Computed values

cubic SrSnO3 (Pm-3m) by rigid-ion Morse (force field) -> volume of the conventional unit cell 67.32 Å³, number of formula units Z 1
U4MoSi3 (I4/mcm) by r²SCAN -> volume of the conventional unit cell 625.9 Å³, number of formula units Z 4, volume per atom 19.56 Å³
Li$_2$MoF$_6$ (#149) by MACE-MPA-0 (machine-learned potential) -> volume of the conventional unit cell 110.9 Å³, number of formula units Z 1, volume per atom 12.32 Å³
SbSc3S4Te2 (Cm) by HSE -> volume of the conventional unit cell (20 atoms) 675.4 Å³
Si$_7$Sb (#121) by GGA-PBE -> volume of the conventional unit cell 350.2 Å³, number of atoms in the cell 16
Ba$_4$Pt$_9$In$_{13}$ (#187) by r²SCAN -> volume of the conventional unit cell (26 atoms) 610.7 Å³
Au$_2$CdSiS$_3$Te (#8) by r²SCAN -> volume of the conventional unit cell (16 atoms) 386.6 Å³
4H-SnS$_2$ by PET-MAD-S 1.6+D3(BJ) (machine-learned potential) -> volume of the conventional unit cell (6 atoms) 137.6 Å³
SbPN$_2$Cl$_4$ (#8) by PET-OMat-S+D3(BJ) (machine-learned potential) -> volume of the conventional unit cell 395.6 Å³, number of formula units Z 2
KN$_3$ (#166) by r²SCAN -> volume of the conventional unit cell (hexagonal axes) 244.6 Å³, number of formula units Z 3
clausthalite (PbSe) by GFN1-xTB (tight binding) -> volume of the conventional unit cell (Z = 4) 208.0 Å³
HfNiCu (#107) by WC -> volume of the conventional unit cell (6 atoms) 84.90 Å³